Calculated properties

Within r2SCAN+rVV10, C40H20F8N4O8 (P-1, #2) is found to have an electrons per atom (filled shells, C 2p) of 2.5, a band centre from the valence band top (filled shells, C 2p) of -5.31 eV, an electrons per atom (filled shells, H 1s) of 0.6, a band centre from the valence band top (filled shells, H 1s) of -6.20 eV, an electrons per atom (filled shells, O 2p) of 4.7 and a band centre from the valence band top (filled shells, O 2p) of -3.53 eV. Within AM05, Al3Cu2La (P6/mmm, #191) is found to have a lowest optical phonon at the zone centre (negative if imaginary) of 120.6 cm⁻¹. CdCaGe (P4/nmm, #129) was studied in PET-OMat-S (machine-learned potential) (remark: without LO-TO splitting), where its highest zone-center phonon equals 172 cm⁻¹. Within GGA-PBEsol, YTaO4 (I-4m2) is found to have a lowest optical phonon at the zone centre (negative if imaginary) of -37.04 cm⁻¹, a mean electronic relative permittivity of 4.470, a long-wavelength refractive index (mean over directions) of 2.114 and a birefringence (extraordinary less ordinary index) of -0.109. Within MACE-MPA-0 (machine-learned potential), RuK2I6 (Fm-3m, #225) is found to have a formation energy of -0.83 eV per atom. Pd6LaSi3 (P63mc, #186) was studied in r²SCAN, where its formation energy equals -0.60 eV per atom. Within optB88-vdW, AuAgS (Ima2, #46) (ordered, space group P1, 50% unlike pairs) is found to have an electron effective mass of 0.13 electron masses. Within r²SCAN, Co2CeSi2 (I4/mmm, #139) is found to have a shear modulus of 76 GPa and a Young's modulus of 190 GPa. Al6ZrSc5 (Immm, #71) was studied in r²SCAN, where its nearest neighbours (Sc–Al) equals 2.89 Å and its nearest neighbours (Zr–Al) equals 2.93 Å. Cs2BeMoO4 (F-43m) (double counting: following, bands: pbesol, kelvin: 600) was studied in PBEsol+DMFT at 600 K, paramagnetic, where its gap of the paramagnet by DMFT equals 1.4 eV, its paramagnet's largest lasting local moment along one axis by DMFT equals 1.68 μB and its largest instantaneous local moment along one axis by DMFT equals 2.07 μB. SnIrCoTi (I-4m2, #119) was studied in LDA+SOC (remark: doubtful: the average over energy may be far from the value at the Fermi level itself, and can even change the other way), where its density of states within about 0.2 eV of the Fermi level equals 0.774 states/eV per atom. Sn5SiGe6 (P3m1, #156) was studied in GFN1-xTB (tight binding), where its elastic constant C44 equals 20.97 GPa, its Poisson's ratio (Hill average) equals 0.339, its Vickers hardness (empirical estimate) equals 3.383 GPa, its longitudinal speed of sound in a polycrystal equals 4.154 km/s, its transverse speed of sound in a polycrystal equals 2.048 km/s and its elastic Debye temperature equals 227.1 K. a-Ni–N (83 at.% Ni and 17 at.% N) was studied in r²SCAN (remark: a learned potential made the glass; some cells are partly ordered), where its harmonic heat capacity (500 K) equals 0.463 J/(g K) and its harmonic heat capacity (600 K) equals 0.470 J/(g K). Within r²SCAN, Mn3V5 (P4/mmm, #123) is found to have a magnetisation of 0.002 T and a spin polarisation at Fermi level of -13 %. Within r²SCAN, SrRu2Ga2B (P4/mmm) is found to have a unscreened plasma energy of free electrons of 3.92 eV, a least unscreened plasma energy over polarisations of 3.69 eV, a lowest plasmon of 14.85 eV, a sunlight absorbed by an opaque piece of 54 %, a daylight through a 10 nm film of 34 % and a width of hyperbolic range of 0.00 eV. the (010) RhSi surface (P21/c, #14) (outermost layer RhSi, subsurface RhSi) was studied in r²SCAN, where its surface energy equals 1.88 J/m². ZrSc2N2 (Immm, #71) was studied in r²SCAN, where its elastic constant (C44) equals 93.9 GPa, its elastic constant (C55) equals 103 GPa and its elastic constant (C66) equals 113 GPa. rhombohedral BaGeF6(11-20) deposited on monoclinic Sc2Si2O7(010) was studied in r2SCAN+rVV10 with HSE06 band edges, where its valence offset (film less substrate) equals -3.03 eV and its conduction offset (film less substrate) equals -0.86 eV. SnLa2As (Cmcm, #63) was studied in r2SCAN+rVV10, where its states at Fermi level with spin-orbit coupling equals 0.51 per eV per atom. PtS6Cl2 (P-1, #2) was studied in r2SCAN+rVV10, where its calculated band gap equals 1.71 eV. Nb3TiC2Sn2 (P3m1, #156) was studied in PET-OMAD-S (machine-learned potential), where its formation energy equals -0.61 eV per atom. the (101) Cs2TeCl4I2 surface (I4/mmm, #139) (12.5 Å thick layer) was studied in HSE, where its surface ionization energy equals 6.23 eV. Within r²SCAN, Ag9La2Ca (R-3m, #166) is found to have an absorption of a small sphere in water (400 to 700 nm) of 30 μm²/μm³ and an absorption of a small sphere in water (700 to 1350 nm) of 3.6 μm²/μm³. Within r²SCAN, AgNiB2Br8 (P-3m1, #164) is found to have a density of 4.305 g/cm³, a mean distance to the nearest neighbour of 2.152 Å, a lattice constant a of 6.902 Å, a lattice constant c of 7.737 Å and a mean distance from the Br site to its first shell of neighbours of 2.039 Å.